DFT-PBEsol predicts that CSi in Cm has a unit-cell volume of 125.2 Å³ and a number of atoms in the cell of 12.

r²SCAN+rVV10 gives Ni3S16Ta4 in C2/m a unit-cell volume (46 atoms) of 859.7 Å³.

DFT-PBE predicts that wurtzite InSb has a unit-cell volume of 146.0 Å³, a number of atoms in the cell of 4 and a volume per atom of 36.50 Å³.

DFT-PBE gives beta-HgS in F-43m a unit-cell volume of 215.9 Å³ and a number of atoms in the cell of 8.

BLYP predicts that AsBrHg3S4 in P63mc (remark: it relaxed far from the starting structure) has a unit-cell volume (18 atoms) of 1018 Å³.

DFT-PBEsol gives Cl4KRb2Tl in P2/m a unit-cell volume (Z = 1) of 264.1 Å³.

DFT (r2SCAN) predicts that LaIr2Al2 in P4/nmm has a unit-cell volume of 188.9 Å³ and a number of atoms in the cell of 10.

DFT-PBEsol gives HfNiS4Zr in Cm a unit-cell volume of 257.5 Å³ and a number of atoms in the cell of 14.